DFT (PBEsol) run on Pt2Si [#194] finished: conventional cell volume (Z = 2) = 87.35 Å³
r2SCAN meta-GGA run on Rb2LiCrI6 [P-3m1] finished: cell volume V = 394.5 Å³, number of atoms in the cell = 10
r2SCAN meta-GGA run on AuCu3-type YSn3 [Pm-3m] finished: cell volume V (4 atoms) = 103.6 Å³
rVV10 run on VZr2Te6 [#12] finished: conventional cell volume (18 atoms) = 538.0 Å³